First-principles data

* orthorhombic calcium scandate (001) deposited on cubic MgSe2(110), fit 2: r²SCAN+rVV10 W_sep 0.766 J/m^2, shortest distance across the interface 1.97 Å, interfacial dipole -0.712 eV